First-principles data

amorphous SiO2, interstitial Fe, mean over sites; hybrid DFT (HSE06) (remark: this method missed its lab check; a learned potential made the glass; HSE06 spreads holes too much in silica); vertical (Franck–Condon) 0 → +1 transition level above the VBM: 2.35 eV; unrelaxed charge transition level, energy below E_CBM, 0 → +1 in the 0 geometry: 5.14 eV
calcite-type iron borate in R3̄c, no. 167; r²SCAN+U; one-dimensional r.m.s. amplitude of vibration of iron atoms at 0 K: 0.038 angstrom; one-dimensional r.m.s. amplitude of vibration of boron atoms at 0 K: 0.050 angstrom; one-dimensional r.m.s. amplitude of vibration of oxygen atoms at 0 K: 0.052 angstrom
Ba2PdF6 in Cmce; DFT (r2SCAN); Pugh ratio (K/G): 3.66; longitudinal elastic wave velocity (v_l): 4.05 km s⁻¹; transverse sound velocity: 1.81 km s⁻¹; mean acoustic wave velocity: 2.04 km s⁻¹; T_D: 231 K; κ_L,min: 0.62 W/(m K)
ordered MgSe₀.₇₅S₀.₂₅ in Pm3̄m, no. 221; DFT (r2SCAN); electric field gradient (EFG) V_zz at selenium nuclei: -0.28 ×10²¹ V/m²; asymmetry parameter of the electric field gradient at Se: 0.00; electric field gradient (EFG) V_zz at sulfur nuclei: 0.00 ×10²¹ V/m²
PbCa₂S₃ in P3̄m1, no. 164; r²SCAN+rVV10; energy separation to the next conduction band at the CBM: 1.26 eV; smallest energy separation to the next band among states near the valence band maximum: 0.84 eV; m_h* along the lightest direction: 0.34 mₑ; hole effective mass in the heaviest direction: 0.60 mₑ; magnitude of the exchange splitting of the valence band edge: 0.00 eV; energy separation between the highest and second-highest valence bands at the VBM k-point: 0.93 eV
rock-salt rubidium fluoride; DFT (r2SCAN); c_V(298 K): 0.459 kJ/(kg K)
Ti3SiC in Pnma; DFT (r2SCAN); cell volume per atom: 13.4 A^3/atom
C₃₀H₁₄CuF₈O₄ in P1̄, no. 2; r²SCAN+rVV10 shifted to the HSE06 gap; long-wavelength refractive index: 1.75; optical dielectric constant: 3.06; real part of the complex refractive index at 589 nm: 1.79; Δn (long-wavelength limit): 0.232; double refraction for 589 nm light: 0.269; Abbe number: 23
Zn₇P₁₀ in Fdd2, no. 43, substitutional germanium impurity at the phosphorus site (Ge_P), site 16b at 0.05 0.37 0.6, in the growth that favours it most; r²SCAN with HSE06 band edges; formation energy E_f of the defect with charge +1 for a Fermi level at the top of the valence band: 0.54 eV; formation energy E_f of the defect with charge 0 for a Fermi level at the top of the valence band: 1.04 eV; formation energy E_f of the defect with charge -1 for a Fermi level at the top of the valence band: 1.64 eV
PtNi₂S₆ in C2/m, no. 12; r²SCAN+rVV10; mean phonon frequency: 260 cm^-1; Θ_D from the first moment of the phonon DOS: 499 K; largest phonon band gap: 7 cm^-1; vibrational zero-point energy: 48.4 meV per atom; c_V(298 K): 0.386 kJ/(kg K)
SrNbF6 in R-3m; DFT (r2SCAN); electron eff. mass (ab plane): 7.6 mₑ; c-axis electron effective mass: 8.2 mₑ
C₅H₇ClN₂NiO₄ in Pna2₁, no. 33; r²SCAN+rVV10; c-axis electron effective mass: 3.0 mₑ; conduction-band effective mass along b: 4.3 mₑ; electron effective mass along the a axis: 31 mₑ